Calculated properties

Formula & Space group & System & Method & Result \\
\hline
Nb$_3$Si & I-4 & - & r2SCAN & elastic constant (C16) 2.9 GPa \\
FeO$_6$P$_2$Tl$_2$ & C2/m & - & r2SCAN+U shifted to the HSE06 gap & onset of direct absorption at 1 per μm 4.59 eV; calculated onset above band gap 0.73 eV; onset of direct absorption at 10 per μm 4.96 eV; direct absorption at 589 nm 0.00 per μm; efficiency of an ideal solar cell 0.5 μm thick by direct absorption 0.0 % \\
ZnCN$_2$ (zinc cyanamide) & I-42d & at 6 GPa & PBEsol & lowest optical phonon at the zone centre (negative if imaginary) 45.57 cm⁻¹ \\
HK$_2$RbTe & P4/mmm & - & r2SCAN & calculated smallest direct gap 3.431 eV \\
GaNiPr & Pnma & - & r2SCAN & resistivity at 300 K 86 μΩ cm \\
Ag$_2$BaS$_2$Se$_2$Si & C2 & n-type carriers & HSE06 + spin-orbit coupling & Seebeck coefficient at 300 K (doping 1e+18 per cm³) -320 μV/K; Seebeck coefficient at 300 K (doping 1e+19 per cm³) -142 μV/K; Seebeck coefficient at 300 K (doping 1e+20 per cm³) -51 μV/K \\
CaInF5 & C2/c & interstitial H & r2SCAN with HSE06 band edges & emission width at 300 K (hole capture at charge 0) 0.95 eV \\
ordered SnTe$_{0.5}$S$_{1.5}$ & C2/m & - & r2SCAN+rVV10 & band centre from the valence band top (filled shells, Te 5p) -1.79 eV; electrons per atom (filled shells, S 3p) 4.6; band centre from the valence band top (filled shells, S 3p) -2.51 eV \\